DFT results

[r²SCAN] MnPd4 [I4/m]: energy above hull = 9 meV/atom, cohesive energy = 4.22 eV/atom, states at Fermi level = 0.97 per eV per atom, unenhanced Sommerfeld coefficient = 11.40 mJ/(mol K²), density = 10.71 g/cm³
[r²SCAN] AlB2-type tantalum diboride (TaB2): vibrational entropy (50 K) = 3.3 J/(mol K), vibrational entropy (100 K) = 13.2 J/(mol K), vibrational entropy (200 K) = 31.8 J/(mol K), vibrational entropy (298 K) = 48.6 J/(mol K), vibrational entropy (600 K) = 89.7 J/(mol K), vibrational entropy (1000 K) = 125.1 J/(mol K) [lab value: standard entropy 44.4 J/(mol K) (298 K)]
[r²SCAN] Ti4Sb2P [Pbam, no. 55]: energy above hull = 99 meV/atom, cohesive energy = 4.64 eV/atom, states at Fermi level = 0.80 per eV per atom, unenhanced Sommerfeld coefficient = 13.23 mJ/(mol K²), density = 5.80 g/cm³, formation energy with spin-orbit coupling = -0.756 eV/atom
[r²SCAN] Ti2Co3 [I4/mmm, no. 139]: energy above hull = 14 meV/atom, cohesive energy = 5.02 eV/atom, states at Fermi level = 0.59 per eV per atom, unenhanced Sommerfeld coefficient = 7.00 mJ/(mol K²), density = 7.03 g/cm³
[PBEsol+DMFT] Sc2TiGeN [P4/mmm]: electronic heat capacity coefficient γ = 16.655 mJ/(mol K²)
[r²SCAN] ThVB4 [Cmmm, no. 65]: energy above hull = 0.0 meV/atom, cohesive energy = 6.61 eV/atom, states at Fermi level = 0.09 per eV per atom, unenhanced Sommerfeld coefficient = 1.26 mJ/(mol K²), density = 8.19 g/cm³, formation energy with spin-orbit coupling = -0.714 eV/atom
[r²SCAN] Ti8CuSb2 [C2/m, no. 12]: energy above hull = 66 meV/atom, cohesive energy = 4.51 eV/atom, states at Fermi level = 0.77 per eV per atom, unenhanced Sommerfeld coefficient = 19.9 mJ/(mol K²), density = 6.05 g/cm³, formation energy with spin-orbit coupling = -0.287 eV/atom
[r2SCAN, harmonic] Ta5N6 [P63/mcm, no. 193]: ratio of the lowest phonon gap's upper edge to its lower (1 if there is no gap) by r2SCAN = 1.86, zero-point energy by r2SCAN = 70.1 meV per atom, vibrational entropy at 298 K by r2SCAN = 214 J/(mol K)
[PET-MAD, harmonic, at constant volume, on a structure that the potential relaxed and DFT didn't] CaMgGe2 [Pnma, no. 62]: harmonic heat capacity at 298 K by a learned potential = 94.0 J/(mol K)
[r2SCAN+rVV10] glassy (HfO2)0.724(SiO2)0.195(Bi2O3)0.081 (remark: a learned potential made the glass): vibrational entropy at 300 K = 2.47 k_B per atom, zero-point energy = 71.5 meV/atom
[r²SCAN] Cu2ZnSnSeS3 [P1, no. 1]: vibrational entropy (50 K) = 34.4 J/(mol K), vibrational entropy (100 K) = 95.2 J/(mol K), vibrational entropy (200 K) = 196.0 J/(mol K), vibrational entropy (298 K) = 267.2 J/(mol K), vibrational entropy (600 K) = 400.8 J/(mol K), vibrational entropy (1000 K) = 500.8 J/(mol K)
[PBEsol+DMFT] Au2AgNiIn2 [C2, no. 5], ε_biax = +1% in the (010) plane: electronic heat capacity coefficient γ = 8.592 mJ/(mol K²)
[PET-OMAD-S (machine-learned potential)] TaRu2In [Fm-3m, no. 225]: lowest optical phonon at the zone centre (negative if imaginary) = 138.9 cm⁻¹, mean linear thermal expansion coefficient at 300 K = 7.087 10⁻⁶/K, mean Grüneisen parameter at 300 K = 1.946, heat capacity at constant pressure at 300 K = 95.28 J/(mol K), entropy at 298.15 K = 128.48 J/(mol K)
[r2SCAN+rVV10, harmonic, at constant volume] Zn2BeO3 [Cmc21]: harmonic heat capacity at 298 K by r2SCAN = 105.0 J/(mol K)
[r2SCAN, harmonic] SrFe31 [Fm-3m, no. 225]: ratio of the lowest phonon gap's upper edge to its lower (1 if there is no gap) by r2SCAN = 1, zero-point energy by r2SCAN = 36.3 meV per atom, vibrational entropy at 298 K by r2SCAN = 928 J/(mol K)
[PBEsol+DMFT] IrCo2Cu2Al [Imm2, no. 44], under 6 GPa: electronic heat capacity coefficient γ = 53.298 mJ/(mol K²)